First-principles data

r2SCAN+U predicts that the barium vanadium fluoride BaVF6 (space group P-1) has an effective mass of holes at an angle of 17° to [111] of 14 m_0 and a mh* (18° from b) of 43 m_0. r²SCAN predicts that Hg3STe3Zn (space group R3m) has a calculated band gap of 0.20 eV. PBEsol gives the titanium niobium germanide TiNbGe4 (space group F222) a lowest zone-center optical phonon frequency (negative if imaginary) of 95.96 cm^-1, an electron-phonon mass enhancement parameter λ of 0.350 and a 300 K electron mean free path of 10.42 nm. r²SCAN gives the platinum copper silicide Pt5Cu2Si (space group Pbam) a DOS at the Fermi level of 0.56 per eV per atom. r²SCAN predicts that BBaBiF10 (space group Pnma) has a hole eff. mass (b direction) of 30 m_0. r²SCAN predicts that the Yb-Co-Al compound YbCo2Al8 (space group Pbam) has an interband part of Im ε(ω) at a photon energy of 3 eV of 21 and an interband part of Im ε(ω) at a photon energy of 5 eV of 9.0. r²SCAN gives the scandium vanadium nitride Sc2VN3 (space group I4/mmm) a net magnetic moment μ of 0.00 μB/atom. r²SCAN gives the Pd-Zn-Bi compound Pd6Zn2Bi (space group C2/m) a Fermi-level density of states g(EF) in the presence of SOC of 0.54 per eV per atom. HSE06 gives H4MnO2F2 (space group C2/m) a strong optical absorption onset E_onset at 10 μm⁻¹ of 8.789 eV, a reflectance R at λ = 589 nm of 3.479 %, a n at 589 nm of 1.459, an extinction coefficient k at 589 nm of 0.000, a n at 193 nm of 1.559 and an extinction coefficient k at 193 nm of 0.021. r2SCAN+rVV10 gives K2CdSnCl6 (space group R3) a calculated band gap of 2.66 eV. HSE06 gives Ge4S3Se (001) (space group Pm) (S termination above Ge, Ge, S and Se, from the bulk band edges) a surface IP of 5.06 eV. SG4 predicts that Al4As4InSb (11-20) (space group R3m) (4.1 Å film) has a surface IP of 5.35 eV. r2SCAN+rVV10 predicts that non-crystalline Hf0.75Ti0.16Sr0.09O1.91 (remark: a learned potential made the glass; this method failed its lab check; its conductivities tend to be low) has a κAF at room temperature of 0.810 W/mK and a thermal diffusivity D at room temperature of 0.324 mm²/s. r2SCAN+rVV10 predicts that SeTeY2 (space group R3m) has a B0 of 76 GPa. r²SCAN gives a neutral Sr interstitial in rock-salt SrS (space group Fm-3m) (32-atom cell) a largest displacement magnitude among host-lattice atoms of 0.433 Å. r2SCAN+D3(BJ) predicts that AsGe3P2 (space group C2/m) has an E_f of -0.03 eV atom⁻¹. r²SCAN gives Na4O5Se (space group P-1) a B0 of 54 GPa. r2SCAN+rVV10 predicts that the rubidium magnesium cadmium antimonide RbMg3CdSb3 (space group Pmm2) has a convex hull distance ΔE_hull of 0.0 meV per atom, a cohesion energy of 2.52 eV atom⁻¹, a calculated density of 4.30 g/cm^3 and a DFT+SOC formation energy of -0.520 eV atom⁻¹. r²SCAN gives Pb2ZrTiO6 (lead zirconate titanate 50/50) (space group P4mm) a Ps of 90.2 μC cm⁻², an upper limit of the energy barrier to polarisation reversal of 39.6 meV per atom, a polar double-well depth (upper bound) of 39.6 meV per atom, an upper limit of the intrinsic coercive field of 8.0 MV/cm and an E_nonpolar − E_polar of 39.6 meV per atom. Experiment gives PbZr0.5Ti0.5O3 (alloy) a spontaneous polarisation of 35.7 μC/cm² (film, on platinum, annealed at 700 C). r2SCAN+rVV10 predicts that NpPo (space group R-3m) has a DOS at the Fermi level of 0.92 per eV per atom. r2SCAN + spin-orbit coupling gives mobile electrons in barium strontium germanide BaSrGe (space group Pnma) (remark: The undoped crystal's own electrons and holes change the coefficient by 10 μV/K or more up to 10¹⁸ per cm³ at 300 K, up to 10¹⁹ at 600 K and up to 10¹⁹ at 900 K, and the second set's often at heavier doping and lower temperature too. Those values hang on the gap, and on giving electrons and holes the same relaxation time. r2SCAN usually makes a gap too narrow. HSE06 gives these bands a gap of 0.36 eV) a maximum power factor divided by relaxation time at room temperature of 2.1 ×10¹⁰ W/(m K² s). LDA gives the yttrium oxide Y6O (space group P-31m) (remark: doubtful: it includes the strain energy of another functional's geometry) an E_f of -0.91 eV atom⁻¹. r2SCAN+U predicts that the (110) face of manganese oxide Mn5O8 (space group C2/m) (O termination above O and Mn) has a vertical relaxation of surface oxygen (negative towards the centre of the slab) of -0.12 Å. r2SCAN+rVV10 with HSE06 band edges gives a Sb-site vacancy in zinc-blende aluminium antimonide (in the growth that favours it most) (remark: further charges may be stable) a defect formation energy ΔHD,q (q = +1, EF = EV) of 2.79 eV, a defect formation energy ΔHD,q (q = 0, EF = EV) of 3.48 eV, a defect formation energy ΔHD,q (q = -1, EF = EV) of 4.29 eV, a defect formation energy ΔHD,q (q = -2, EF = EV) of 5.29 eV and a defect formation energy ΔHD,q (q = -3, EF = EV) of 6.32 eV.